With r²SCAN, we obtain for Sr<sub>5</sub>Zn<sub>6</sub> [Cmmm, no. 65] a rigidity modulus of 10.8 GPa, a Young's modulus of elasticity of 28.6 GPa, a Poisson's ratio ν of 0.33, a theoretical density of 4.22 g/cm³, a bulk modulus B of 27.4 GPa and a universal elastic anisotropy (A<sub>U</sub>) of 0.73.
Calculations on Cr<sub>2</sub>Ge<sub>3</sub>O<sub>10</sub> [Cm, no. 8] with r2SCAN+rVV10 yield a rigidity modulus of 134 GPa and a Young's modulus of elasticity of 342 GPa.
With r2SCAN+rVV10, we obtain for rubidium germanium iodide (RbGeI<sub>3</sub>) [Pm-3m, no. 221] a rigidity modulus of 13 GPa and a Young's modulus of elasticity of 34 GPa.
Calculations on ordered Cd<sub>0.5</sub>Zn<sub>0.5</sub>Se<sub>0.5</sub>S<sub>0.5</sub> [P3m1, no. 156] with r²SCAN yield a rigidity modulus of 21.5 GPa, a Young's modulus of elasticity of 57.6 GPa, a Poisson's ratio ν of 0.34, a theoretical density of 5.00 g/cm³, a bulk modulus B of 59.3 GPa and a universal elastic anisotropy (A<sub>U</sub>) of 0.31.
With r²SCAN, we obtain for Ag<sub>2</sub>AlCr<sub>2</sub>S<sub>6</sub> [C2/m, no. 12] a rigidity modulus of 16.0 GPa, a Young's modulus of elasticity of 44.4 GPa, a Poisson's ratio ν of 0.38, a theoretical density of 4.00 g/cm³, a bulk modulus B of 62.8 GPa and a universal elastic anisotropy (A<sub>U</sub>) of 39.
With r²SCAN, we obtain for B<sub>2</sub>Dy<sub>2</sub>Na<sub>2</sub>O<sub>10</sub>Te [P2<sub>1</sub>/c, no. 14] a rigidity modulus of 48.3 GPa, a Young's modulus of elasticity of 126 GPa, a Poisson's ratio ν of 0.31, a theoretical density of 5.52 g/cm³, a bulk modulus B of 108 GPa and a universal elastic anisotropy (A<sub>U</sub>) of 0.67.
With r²SCAN, we obtain for FeGa<sub>2</sub>Rh [P4/mmm, no. 123] a rigidity modulus of 72.0 GPa, a Young's modulus of elasticity of 188 GPa, a Poisson's ratio ν of 0.30, a theoretical density of 9.37 g/cm³, a bulk modulus B of 158 GPa and a universal elastic anisotropy (A<sub>U</sub>) of 0.27.
Calculations on B<sub>3</sub>Fe<sub>8</sub>Ge<sub>2</sub> [Pmmn, no. 59] with r²SCAN yield a rigidity modulus of 101 GPa, a Young's modulus of elasticity of 257 GPa, a Poisson's ratio ν of 0.27, a theoretical density of 7.68 g/cm³, a bulk modulus B of 184 GPa and a universal elastic anisotropy (A<sub>U</sub>) of 0.17.
With r2SCAN+rVV10, we obtain for AlBe<sub>4</sub>Ir [F-43m, no. 216] a rigidity modulus of 185 GPa and a Young's modulus of elasticity of 422 GPa.
Calculations on HgSe<sub>4</sub>SiTl<sub>2</sub> [I-42m, no. 121] with r2SCAN+rVV10 yield a rigidity modulus of 13.1 GPa, a Young's modulus of elasticity of 34.8 GPa, a Poisson's ratio ν of 0.32, a theoretical density of 7.39 g/cm³, a bulk modulus B of 32.3 GPa and a universal elastic anisotropy (A<sub>U</sub>) of 0.71. In experiments on HgSe4SiTl2 (I-42m), the density is 7.39 g/cm³ (tetragonal, X-ray density).
With r²SCAN, we obtain for ordered CaIr<sub>2</sub>Sn<sub>0.5</sub>Ge<sub>1.5</sub> [P-4m2, no. 115] a rigidity modulus of 42.6 GPa, a Young's modulus of elasticity of 116 GPa, a Poisson's ratio ν of 0.36, a theoretical density of 10.5 g/cm³, a bulk modulus B of 142 GPa and a universal elastic anisotropy (A<sub>U</sub>) of 0.27.
Calculations on Al<sub>7</sub>La<sub>3</sub>Pd<sub>4</sub> [C2/m, no. 12] with r²SCAN yield a rigidity modulus of 36.1 GPa, a Young's modulus of elasticity of 96.1 GPa, a Poisson's ratio ν of 0.33, a theoretical density of 6.17 g/cm³, a bulk modulus B of 94.0 GPa and a universal elastic anisotropy (A<sub>U</sub>) of 0.44.
With r²SCAN, we obtain for erbium tantalate (ErTaO<sub>4</sub>) [C2/c, no. 15] a rigidity modulus of 80.7 GPa, a Young's modulus of elasticity of 209 GPa, a Poisson's ratio ν of 0.30, a theoretical density of 9.54 g/cm³, a bulk modulus B of 171 GPa and a universal elastic anisotropy (A<sub>U</sub>) of 0.35.
Calculations on IrNiO<sub>4</sub> [Cmmm, no. 65] with r2SCAN+U yield a rigidity modulus of 87 GPa and a Young's modulus of elasticity of 226 GPa.
With r²SCAN, we obtain for Zr2FeRu5B2 [P4/mbm] a rigidity modulus of 130 GPa, a Young's modulus of elasticity of 332 GPa, a Poisson's ratio ν of 0.28, a theoretical density of 9.62 g/cm³, a bulk modulus B of 247 GPa and a universal elastic anisotropy (A<sub>U</sub>) of 0.06.
With r²SCAN, we obtain for FePd<sub>3</sub>Pt<sub>4</sub> [I4/mmm, no. 139] a rigidity modulus of 83.2 GPa, a Young's modulus of elasticity of 222 GPa, a Poisson's ratio ν of 0.34, a theoretical density of 16.2 g/cm³, a bulk modulus B of 224 GPa and a universal elastic anisotropy (A<sub>U</sub>) of 0.48.
Calculations on Sr2Rh5InSi2 [P4/mbm] with r²SCAN yield a rigidity modulus of 31.9 GPa, a Young's modulus of elasticity of 87.7 GPa, a Poisson's ratio ν of 0.38, a theoretical density of 8.14 g/cm³, a bulk modulus B of 117 GPa and a universal elastic anisotropy (A<sub>U</sub>) of 4.9.
With r²SCAN, we obtain for C<sub>2</sub>OTi<sub>6</sub> [P4<sub>2</sub>/mnm, no. 136] a rigidity modulus of 120 GPa, a Young's modulus of elasticity of 300 GPa, a Poisson's ratio ν of 0.24, a theoretical density of 4.73 g/cm³, a bulk modulus B of 195 GPa and a universal elastic anisotropy (A<sub>U</sub>) of 0.34.
Calculations on AgSbSr [P6<sub>3</sub>/mmc, no. 194] with r2SCAN+rVV10 yield a rigidity modulus of 32.3 GPa, a Young's modulus of elasticity of 79.6 GPa, a Poisson's ratio ν of 0.23, a theoretical density of 6.27 g/cm³, a bulk modulus B of 45.4 GPa and a universal elastic anisotropy (A<sub>U</sub>) of 0.50.
Calculations on Y2CoRhB2N2 [P-4m2] with r²SCAN yield a rigidity modulus of 108 GPa, a Young's modulus of elasticity of 275 GPa, a Poisson's ratio ν of 0.28, a theoretical density of 6.79 g/cm³, a bulk modulus B of 205 GPa and a universal elastic anisotropy (A<sub>U</sub>) of 0.18.
With r2SCAN+rVV10, we obtain for Ge<sub>5</sub>Pt<sub>3</sub>Tb<sub>2</sub> [Cmc2<sub>1</sub>, no. 36] a rigidity modulus of 56 GPa and a Young's modulus of elasticity of 146 GPa.
Calculations on Co16SnSi15 [R3] with r²SCAN yield a rigidity modulus of 121 GPa and a Young's modulus of elasticity of 311 GPa.
With r²SCAN, we obtain for PtCu2Al6 [Immm] a rigidity modulus of 55.8 GPa, a Young's modulus of elasticity of 144 GPa, a Poisson's ratio ν of 0.29, a theoretical density of 5.50 g/cm³, a bulk modulus B of 116 GPa and a universal elastic anisotropy (A<sub>U</sub>) of 0.10.
With r²SCAN, we obtain for Ti2Zn2Al [I4/mmm] a rigidity modulus of 64 GPa and a Young's modulus of elasticity of 162 GPa.
Calculations on AuGa<sub>3</sub>Pd<sub>4</sub>Sr<sub>2</sub> [P-4m2, no. 115] with r²SCAN yield a rigidity modulus of 14.8 GPa, a Young's modulus of elasticity of 42.0 GPa, a Poisson's ratio ν of 0.42, a theoretical density of 8.25 g/cm³, a bulk modulus B of 87.0 GPa and a universal elastic anisotropy (A<sub>U</sub>) of 0.92.
Calculations on Ru<sub>2</sub>Sn<sub>3</sub>Ti<sub>3</sub> [P-62m, no. 189] with r²SCAN yield a rigidity modulus of 66.6 GPa, a Young's modulus of elasticity of 173 GPa, a Poisson's ratio ν of 0.30, a theoretical density of 8.22 g/cm³, a bulk modulus B of 142 GPa and a universal elastic anisotropy (A<sub>U</sub>) of 0.11.
With r2SCAN+U, we obtain for Nb<sub>2</sub>O<sub>7</sub>U [Cmcm, no. 63] a rigidity modulus of 60.0 GPa, a Young's modulus of elasticity of 163 GPa, a Poisson's ratio ν of 0.36, a theoretical density of 6.82 g/cm³, a bulk modulus B of 193 GPa and a universal elastic anisotropy (A<sub>U</sub>) of 1.2.
Calculations on In<sub>3</sub>Sc<sub>3</sub>Zr<sub>2</sub> [Immm, no. 71] with r²SCAN yield a rigidity modulus of 44.2 GPa, a Young's modulus of elasticity of 112 GPa, a Poisson's ratio ν of 0.26, a theoretical density of 6.09 g/cm³, a bulk modulus B of 78.7 GPa and a universal elastic anisotropy (A<sub>U</sub>) of 0.68.
With r²SCAN, we obtain for La<sub>3</sub>Pd<sub>4</sub> [R-3, no. 148] a rigidity modulus of 16.4 GPa, a Young's modulus of elasticity of 45.9 GPa, a Poisson's ratio ν of 0.40, a theoretical density of 8.50 g/cm³, a bulk modulus B of 76.8 GPa and a universal elastic anisotropy (A<sub>U</sub>) of 0.48.
Calculations on Ge<sub>2</sub>Ni<sub>3</sub>Y [C2/m, no. 12] with r²SCAN yield a rigidity modulus of 66 GPa and a Young's modulus of elasticity of 172 GPa.
Calculations on nickel pyrovanadate (Ni<sub>2</sub>V<sub>2</sub>O<sub>7</sub>) [P2<sub>1</sub>/c, no. 14] with r2SCAN+U yield a rigidity modulus of 58 GPa and a Young's modulus of elasticity of 150 GPa.
With r2SCAN+rVV10, we obtain for Ag2CdGeTe4 [I-4] a rigidity modulus of 13.6 GPa, a Young's modulus of elasticity of 37.2 GPa, a Poisson's ratio ν of 0.37, a theoretical density of 5.97 g/cm³, a bulk modulus B of 46.0 GPa and a universal elastic anisotropy (A<sub>U</sub>) of 0.91.